BaMo$_2$O$_2$(P$_2$O$_7$)$_2$ (P2$_1$/c) was studied in r2SCAN+U, where its magnetization M equals 0.0 μB/atom.
EuAs2O4I (P4/mmm, tetragonal) was studied in HSE, where its magnetization M equals 0.7 μB/atom.
Ra4TeI5 (Immm) was studied in r2SCAN+rVV10, where its theoretical bandgap equals 0.0 eV.
Within PET-OMat-S (machine-learned potential), Zr3Pt4Sb4 (I-42m) is found to have a volume per atom of 24 Å3/atom.